Calculated properties

When SnSb<sub>2</sub>S<sub>2</sub>Te<sub>2</sub> [R-3m, no. 166] is calculated with DFT (PBEsol), the cell volume (hexagonal axes, Z = 3) is 549.5 Å³ and the volume per atom is 26.17 Å³.